Simulation summary

According to DFT-LDA, Na2AuCuSe2 (C2/m) has a unit cell volume of 283.8 Å³ and a number of formula units Z of 2.

At the rigid-ion Morse (force field) level, SnTi2SiO8 (Pmmm) shows a volume of the conventional unit cell of 123.8 Å³ and a number of formula units Z of 1.

At the r2SCANh level, cadmium zinc selenide (Cd2ZnSe3) (Imm2) shows a cell volume V (12 atoms) of 318.6 Å³.

At the MACE-MPA-0 (machine-learned potential) level, Sc2SeTe (P63/mmc) shows a volume of the unit cell of 186.0 Å³ and a number of formula units Z of 2.

At the HSE06 hybrid DFT level, cadmium tin lead phosphide (Cd2SnPbP4) (I-4) shows a unit cell volume of 418.9 Å³, a number of atoms in the cell of 16 and a volume per atom of 26.18 Å³.

At the r2SCAN+SOC level, intermetallic V5Cu (Cmmm) shows a unit cell volume of 155.5 Å³, a number of atoms in the cell of 12 and a volume per atom of 12.96 Å³.

According to MACE-MPA-0 (machine-learned potential), BiAgSb2Te4 (Pmmm) has a cell volume V of 248.8 Å³ and a number of formula units Z of 1.

According to SevenNet-0 (machine-learned potential), Pb6SSe3Te2 (Pmm2) has a conventional cell volume (12 atoms) of 376.8 Å³ and a volume per atom of 31.40 Å³.

At the r2SCAN meta-GGA level, α-iron shows a unit cell volume of 23.54 Å³ and a number of atoms in the cell of 2.

At the HSEsol level, BaC4O4 (barium squarate) (I4/mcm) shows a unit cell volume (36 atoms) of 490.3 Å³.

According to DFT (PBEsol), manganese niobium arsenide (MnNbAs2) (P-3m1) has a conventional cell volume (4 atoms) of 63.47 Å³.

According to DFT (PBE), CeOTe (F-43m) has a volume of the unit cell of 305.6 Å³ and a number of formula units Z of 4.

At the DFT-LDA level, intermetallic Fe2Co5Ni (I4/mmm) shows a cell volume of 162.4 Å³ and a number of formula units Z of 2.

At the HSE06 hybrid DFT level, beryllium mercury zinc sulfide (Be2HgZnS4) (Cm) shows a volume of the unit cell (16 atoms) of 293.3 Å³.

According to PET-OMat-S (machine-learned potential), Sr2N (strontium subnitride) (R-3m) has a volume of the conventional unit cell (hexagonal axes) of 270.1 Å³, a number of formula units Z of 3 and a volume per atom of 30.01 Å³.

At the r2SCAN+rVV10 level, GaAsO4 (gallium arsenate) (P21/c) shows a unit cell volume (Z = 4) of 283.0 Å³.